| crystal | symmetry | system | theory | result |
|---|---|---|---|---|
| scandium indium oxide (Sc₉In₃O₂) | P-3m1 | - | r2SCAN | DOS within ~0.4 eV of EF 0.887 states/eV per atom |
| Lu₈AsP₃Sb₄ | I4/mmm | - | PBEsol+SOC | DOS within ~0.4 eV of EF 0.136 states/eV per atom |
| MgCo6Zn6 | Immm | - | PBEsol | DOS within ~0.4 eV of EF 0.810 states/eV per atom; spin polarization near EF -54.13 %; largest on-site spin moment 1.374 Bohr magnetons |
| tungsten ruthenium iridium oxide (WRuIr₂O₈) | Cmm2 | +1% axial strain in the [100] direction | PBEsol | DOS within ~0.4 eV of EF 0.479 states/eV per atom |
| intermetallic Zr₄Ti₂NbBi | Amm2 | - | r2SCAN | DOS within ~0.4 eV of EF 1.097 states/eV per atom; G_VRH 26.75 GPa; Young's modulus E in the Hill approximation 73.92 GPa; excess enthalpy over a mechanical mixture of Amm2 Ti₆NbBi and Amm2 Zr₆NbBi 8.105 meV atom⁻¹; ν_VRH 0.382; polycrystalline P-wave velocity 4.330 km s⁻¹ |
| intermetallic Pt₃Cu₄ | R3 | - | v2-sregTM | DOS within ~0.4 eV of EF 0.665 states/eV per atom |
| intermetallic Mo₈Ru | I4/mmm | - | v2-sregTM | DOS within ~0.4 eV of EF 0.851 states/eV per atom |
| molybdenum vanadium selenide (Mo₂VSe₆) | Cm | - | HSE06 | DOS within ~0.4 eV of EF 0.062 states/eV per atom; spin polarization near EF -48.58 %; largest on-site spin moment 1.161 Bohr magnetons |